Computed values

formula	space group	case	method	remark	result
Sr2PO3N	Pnma	Cl at the O position, site 8d at 0.23 0.53 0.33, in the growth that favours it most	r2SCAN with HSE06 band edges	further charges may be stable	formation energy (EF = Eg/2) 3.37 eV
MgRh2PdC	P4/mmm	-	r2SCAN meta-GGA	-	zz component of the Pd electric-field-gradient tensor in its principal axis system 0.20 ×10²¹ V/m²; EFG asymmetry (Pd) 0.00; abs(CQ) for Pd 3.13 MHz; highest pure quadrupole resonance frequency of palladium 0.938 MHz; zz component of the C electric-field-gradient tensor in its principal axis system 1.87 ×10²¹ V/m²; EFG asymmetry (C) 0.00
ordered Rb0.8K0.2H	R-3m	(11-20)-oriented surface, 8.3 Å film	HISS	doubtful: it includes the strain energy of another functional's geometry	surface energy γ 0.3 J m⁻²
Sr2YCu2CrO8	P4/mmm	-	r2SCAN+U	-	zz component of the Cu electric-field-gradient tensor in its principal axis system -10.3 ×10²¹ V/m²; EFG asymmetry (Cu) 0.00; abs(CQ) for Cu 54.8 MHz; highest pure quadrupole resonance frequency of copper 27.4 MHz; zz component of the Cr electric-field-gradient tensor in its principal axis system -3.75 ×10²¹ V/m²; EFG asymmetry (Cr) 0.00